[DFT-PBE] HZO [No. 123]: cell volume (6 atoms) = 66.08 Å³